{"formula": "Mg3Zn11O14", "sg": "Cm", "xc": "r2SCAN+rVV10", "magnetic moment per atom [μB/atom]": 0.0}
{"formula": "cubic Ag1 Cd2 Ce1", "sg": "#221", "xc": "PBEsol", "magnetic moment per atom [μB/atom]": 0.3}
{"formula": "CoGa3(BO3)4", "sg": "P-1", "xc": "r2SCAN", "magnetic moment per atom [μB/atom]": 0.0}
{"formula": "monoclinic Cl1 Fe1 Li1 Mo1 O4", "sg": "#11", "xc": "HSE06", "magnetic moment per atom [μB/atom]": 0.0}
{"formula": "triclinic C₁₀H₁₂CuN₈O", "sg": "#2", "xc": "r2SCAN+rVV10", "magnetic moment per atom [μB/atom]": 0.0}
{"formula": "CoP2O6", "sg": "P-31m", "case": "on the lattice of CoAs2O6", "xc": "HSE06", "magnetic moment per atom [μB/atom]": 0.3}
{"formula": "monoclinic Au1 O6 Se2 Sr1", "sg": "#15", "xc": "r2SCAN", "magnetic moment per atom [μB/atom]": 0.0}
{"formula": "rhombohedral Be2 F8 K1 Mo1", "sg": "#148", "xc": "r2SCAN+U", "magnetic moment per atom [μB/atom]": 0.2}